Simulation summary

| formula | symmetry | method | magnetic moment [μB/formula unit] |
|---|---|---|---|
| BaIn2Se4 | No. 125 | r²SCAN+rVV10 | 0.00 |
| TiGe3 | No. 11 | r2SCAN | 0.00 |